DFT results

1. Pt₂CuAl₃ in Cmmm: r2SCAN meta-GGA cell volume V (12 atoms) 167.0 Å³, volume per atom 13.92 Å³
2. La₂TeI₂ in P3̄m1: r²SCAN+rVV10 cell volume V 193.5 Å³, number of formula units Z 1, volume per atom 38.70 Å³
3. Li₂Sn₂S₃ in C2/m: r²SCAN+rVV10 cell volume V (28 atoms) 684.0 Å³
4. Cr₃RhN in Pm3̄m: r2SCAN meta-GGA cell volume V (Z = 1) 60.55 Å³